[PBEsol+D3(BJ)] trigonal tellurium: cell volume V (3 atoms) = 90.00 Å³
[GFN1-xTB (tight binding)] In3GaP4 (R3m): cell volume V (hexagonal axes) = 607.7 Å³, number of formula units Z = 3
[r²SCAN+D4] zirconium(IV) nitride (Zr3N4) (Pnma): cell volume V (28 atoms) = 345.2 Å³
[DFT (r2SCAN)] SrSe2 (Pnma): cell volume V (12 atoms) = 354.6 Å³